GGA-PBEsol predicts that CdPb3Ga4O10 (space group P1) has a unit-cell volume (18 atoms) of 268.1 Å³.
GFN1-xTB (tight binding) gives ordered Sn0.1Ge0.9 (space group Imm2) a conventional cell volume (20 atoms) of 499.7 Å³ and a volume per atom of 24.99 Å³.
r²SCAN+rVV10 predicts that Ca2Ir2Ga (space group C2/c) has a unit cell volume of 410.8 Å³, a number of formula units Z of 4 and a volume per atom of 20.54 Å³.
PET-OMAD-S (machine-learned potential) gives SrY3Si4 (space group Cm) a unit cell volume (Z = 2) of 354.1 Å³ and a volume per atom of 22.13 Å³.
rev-vdW-DF2 gives Hf3S4Te2 (space group P3m1) a cell volume V of 220.5 Å³ and a number of formula units Z of 1.
r²SCAN predicts that In3Si23 (space group Pm-3n) has a unit cell volume of 1058 Å³, a number of atoms in the cell of 52 and a volume per atom of 20.34 Å³.
r²SCAN+U predicts that PdCrF6 (space group P-1) has a unit cell volume (8 atoms) of 95.76 Å³.
HSE gives MgPbZn2Se2S2 (space group Cm) a unit cell volume (Z = 2) of 374.6 Å³.
LDA predicts that Ge2SbAlSe5 (space group P3m1) has a unit-cell volume (Z = 1) of 197.2 Å³.
r²SCAN predicts that half-Heusler HfPtGe (space group F-43m) has a volume of the unit cell (Z = 4) of 231.2 Å³.
PET-OMAD-S (machine-learned potential) gives Be3HgS4 (space group P-43m) a cell volume V (8 atoms) of 132.9 Å³ and a volume per atom of 16.61 Å³.
PET-OMAD-S (machine-learned potential) gives Nb3Ru (space group P4/mmm) a volume of the conventional unit cell of 65.44 Å³ and a number of atoms in the cell of 4.
SevenNet-l3i5+D3(BJ) (machine-learned potential) gives BaPb3O4 (space group Pm) a unit cell volume (Z = 1) of 158.1 Å³.
PET-OMat-S (machine-learned potential) gives BaSrZr2O6 (space group P4/mmm) a unit cell volume of 148.6 Å³ and a number of formula units Z of 1.
r²SCAN+rVV10 gives BiTe2Br4 (space group P-1) a unit cell volume of 492.1 Å³ and a number of formula units Z of 2.
LDA predicts that Ga5PSb4 (space group P4/mmm) has a unit cell volume of 204.5 Å³ and a number of formula units Z of 1.
HSE gives Ba4Mg4Pb3Ge (space group I4mm) a unit-cell volume (Z = 2) of 790.3 Å³ and a volume per atom of 32.93 Å³.
r²SCAN+rVV10 gives C11H14BrNO3 (space group P21) a unit-cell volume (60 atoms) of 583.2 Å³.
PET-OMat-S (machine-learned potential) predicts that CuAg5 (space group Cmmm) has a conventional cell volume (Z = 2) of 202.4 Å³ and a volume per atom of 16.87 Å³.
GGA-PBE predicts that cubic CaRuO3 (space group Pm-3m) (remark: not the ground state) has a unit cell volume (Z = 1) of 60.32 Å³.
r²SCAN+rVV10 gives Cs2BaCl4 (space group I-42d) a cell volume (28 atoms) of 938.6 Å³.
HSE gives ordered Mg0.5Hg0.5Si0.5Ge0.5P2 (space group I-4) a unit cell volume (16 atoms) of 344.6 Å³.
MACE-MPA-0 (machine-learned potential) predicts that MgBeZnTe3 (space group P3m1) has a conventional cell volume of 172.7 Å³ and a number of formula units Z of 1.
SevenNet-0+D3(BJ) (machine-learned potential) gives double perovskite Sr2AlTaO6 (space group Fm-3m) a cell volume V (40 atoms) of 476.6 Å³.
r²SCAN gives CaGeSi3 (space group R3m) a unit cell volume (hexagonal axes, Z = 12) of 1298 Å³ and a volume per atom of 21.63 Å³.
r²SCAN gives Sr2PbSnO6 (space group Fm-3m) a cell volume V of 571.8 Å³ and a number of formula units Z of 4.
MACE-MPA-0 (machine-learned potential) gives PbSe2 (space group I4/mcm) a volume of the unit cell (Z = 4) of 329.4 Å³.
r²SCAN+rVV10 predicts that SrSbO2I (space group Cmcm) has a unit cell volume of 435.8 Å³ and a number of atoms in the cell of 20.
SevenNet-0 (machine-learned potential) gives Zr6AlO (space group R-3) a unit cell volume (hexagonal axes, 24 atoms) of 482.0 Å³.
PET-OMAD-S (machine-learned potential) predicts that CdZnSSe (space group P3m1) has a unit-cell volume of 94.13 Å³ and a number of atoms in the cell of 4.
r²SCAN predicts that Ti7N9 (space group P4/mmm) has a cell volume (Z = 1) of 160.0 Å³.
r²SCAN gives Co3ZnGe2 (space group P6/mmm) a volume of the unit cell (Z = 1) of 82.02 Å³.